At the GGA-PBEsol level, TaNbMo8 (space group Cmmm) (remark: without LO-TO splitting) shows a highest optical phonon frequency at Γ of 268 cm^-1. According to r2SCAN + spin-orbit coupling, Ca2MnF6 (space group No. 136) has a spin-only saturation magnetization μ₀M_s of 0.43 T. At the HSE level, the complex formed by Be substituting for B and Be substituting for B in boron nitride (space group No. 216) (remark: a level of Be_B–Be_B(0) may be missing; shallow levels aren't counted) shows a most positive stable charge state of 0 e. According to r²SCAN, AlIrF6 (space group No. 148) has an E above hull of 38 meV per atom, an atomization energy per atom of 4.66 eV/atom, a density ρ of 6.12 g/cm³ and a heat of formation with spin-orbit effects included of -2.681 eV/atom. According to r²SCAN, ZrPtGa (space group No. 190) has a dimensionless electron–phonon coupling (EPC) strength λ of 0.51, a share of the total EPC constant due to the three lowest-frequency phonon branches of 20 %, a Tc of 1.1 K, a Tc^aniso of 1.1 K, a McMillan superconducting critical temperature of 1.2 K and a Tc (Allen-Dynes) of 1.2 K. At the r²SCAN level, Mn2GaCr3Se8 (space group R-3m) shows a splitting between the top valence band and the next same-spin band of 0.00 eV. At the LAK level, RbK2H2F (space group No. 139) ((001)-plane biaxial strain: +0.75%) shows a volume per atom of 22.2 Å3/atom. According to r2SCAN + spin-orbit coupling, holes in Ba2SrO3 (space group P-3m1) has a S (900 K, doping 1e+18 cm⁻³) of 880 μV K⁻¹, a S (900 K, doping 1e+19 cm⁻³) of 682 μV K⁻¹, a S (900 K, doping 1e+20 cm⁻³) of 484 μV K⁻¹ and a S (900 K, doping 1e+21 cm⁻³) of 289 μV K⁻¹. According to r2SCAN with HSE06 band edges, Na substituting for Ge in zinc-blende Ge0.5Si0.5 (space group No. 216) (remark: further charges may be stable) has a ZPL energy for hole capture by the -2 charge state of 0.73 eV and an average vibrational quantum for hole capture by a center of charge -2 of 25 meV. According to r²SCAN, Ti3TaO (space group No. 221) has a calculated energy gap of 0.00 eV. At the SCAN level, Y2ZnAl (space group No. 44) (remark: doubtful: it includes the strain energy of another functional's geometry) shows an energy relative to the Fm-3m phase of 59.68 meV per atom. According to SevenNet-l3i5 (machine-learned potential), WAl3 (space group No. 221) (fixed TiAl3 cell) has a min. optical phonon freq. at Γ (imag. as negative) of 136.2 cm^-1. According to r²SCAN, the (111) surface of Mn2TaAl (space group Fm-3m) (ending in half a plane of Mn over Al) has a WF of 3.71 eV. According to r²SCAN, Sc4O3 (space group No. 139) has a volume per atom of 12.9 Å3/atom. At the r²SCAN level, a random substitutional alloy of MnPd0.75Ir0.25 (space group No. 123) shows an enthalpy of mixing of 19.8 meV per atom, an alloy interaction parameter of 0.211 eV per shared site, a total spin moment per atom of 0.00 μ_B/atom, a density ρ of 10.46 g/cm³ and a deviation from Vegard's law, (V − V_Vegard)/V_Vegard of 0.7 %. According to r2SCAN+rVV10, CrSbS4 (space group No. 12) (evaluated at temperature T = 300 K) has a phonon thermal conductivity of 19 W/m-K, an isotopically pure lattice thermal conductivity of 19 W/m-K, a lattice thermal conductivity κL for 100 nm grains of 9.4 W/m-K, a phonon thermal diffusivity of 11 mm²/s, a CV of 1.75 MJ/(m³ K) and a heat-capacity-weighted anharmonic linewidth-to-frequency ratio in percent of 0.75. At the r2SCAN with HSE06 band edges level, W substituting for Sb in Bi3SbO7 (space group No. 2) (site 1a: 0 0 0) shows a ZPL energy for hole capture by the 0 charge state of 2.55 eV, a relaxation energy E_rel (hole capture, initial charge 0) of 0.77 eV, an average vibrational quantum for hole capture by a center of charge 0 of 65 meV, a lower bound on the Huang–Rhys factor S for hole capture in charge state 0 of 11.8, a classical barrier height Eb for nonradiative h⁺ capture at q = 0 of 1.03 eV and a peak photon energy emitted if hole capture by the 0 charge state is radiative of 1.78 eV. At the r²SCAN level, CaSc4O6 (space group No. 63) shows a lowest plasma energy ħω_p over all polarisations of 0.85 eV, a ratio of the second-largest to the largest principal plasma energy of 0.86, a flat-surface solar absorptance of 48 %, a daylight transmittance at a film thickness of 10 nm of 89 %, a negative of the ratio of the real to the imaginary part of the permittivity at 633 nm of 1.75 and a reflectance at 633 nm of 72 %. At the r²SCAN level, HfTaB4 (space group Immm) shows a reflectivity (450 nm) of 44 %, a reflectivity (550 nm) of 55 %, a reflectivity (633 nm) of 61 % and a reflectivity (650 nm) of 62 %. At the r²SCAN level, CaZrN2 (space group R-3m) shows a C33 of 349.9 GPa, a C44 of 116.3 GPa, a νH of 0.196, a longitudinal acoustic velocity (polycrystalline average) of 8.416 km/s, a vt (polycrystal) of 5.174 km/s and a Debye temperature derived from elastic moduli of 717.9 K. According to r²SCAN, Pd4Au2Bi3 (space group No. 12) has an abs. cross section per particle volume (small sphere in water, 400–700 nm) of 15 μm²/μm³ and an abs. cross section per particle volume (small sphere in water, 700–1350 nm) of 4.0 μm²/μm³. At the r²SCAN level, Sc4Ru5Ga (space group No. 123) shows a reflection dip wavelength λ_dip of 590 nm and a reflectivity at the bottom of the spectral dip of 34 %. According to r²SCAN, Li2GaBS4 (space group I-4) has a CBM effective mass of 0.47 m0. At the r2SCAN+rVV10 level, C6H20CuN4O6 (space group No. 2) shows a mean local plus induced spin moment per Cu atom of 1 Bohr magnetons.